Calculated properties

## Ba2Sr(AsO4)2 (space group R-3m)
r2SCAN results
compression modulus: 81 GPa

## Y<sub>2</sub>RuZn<sub>6</sub> (space group P-3m1)
r2SCAN results
real part of the dielectric function at 633 nm: 0.64
dielectric loss factor ε″ at 633 nm wavelength: 27

## Cu2CdSiTeSe3 (space group Cm), Te vacancy
DD-RSH-CAM results
(2+/0) level relative to the valence band maximum: 0.41 eV
(2+/0) level's depth below the conduction band minimum: 1.37 eV

## ordered MgSn<sub>0.5</sub>Si<sub>0.5</sub>As<sub>2</sub> (space group I-4)
r²SCAN and r²SCAN+rVV10 results
remark: signs depend on the cell's orientation
electronic term of the EO tensor element r<sub>63</sub>: 3.87 pm/V
electronic term of the EO tensor element r<sub>41</sub>: 3.61 pm/V
electronic term of the EO tensor element r<sub>51</sub>: 0.82 pm/V
electronic term of the EO tensor element r<sub>13</sub>: 0.88 pm/V

## KLiLaTe<sub>4</sub> (space group P4/nmm)
r²SCAN+rVV10 results
E<sub>F</sub>-referenced center of mass of the occupied Te 5s partial DOS: -10.64 eV
Te 5p orbital occupancy per atom: 4.5
E<sub>F</sub>-referenced center of mass of the occupied Te 5p partial DOS: -2.18 eV

## C<sub>20</sub>H<sub>10</sub>N<sub>4</sub>O<sub>2</sub> (space group P-1)
r²SCAN+rVV10 results
shear modulus: 7.6 GPa
E-modulus: 20.0 GPa
Poisson's ratio: 0.32
crystal density: 1.60 g/cm3
modulus of hydrostatic compression: 15.7 GPa
universal anisotropy index (5G_V/G<sub>R</sub> + K<sub>V</sub>/K<sub>R</sub> − 6): 15

## AgAuGa<sub>2</sub>S<sub>4</sub> (space group Pbam)
r²SCANh, of the electrons alone, at long wavelengths results
birefringence δ: 0.360
refraction index: 2.394

## ordered CdSiAs<sub>0.5</sub>P<sub>1.5</sub> (space group C2)
r2SCAN results
frequency of the highest polar LO mode: 497 cm⁻¹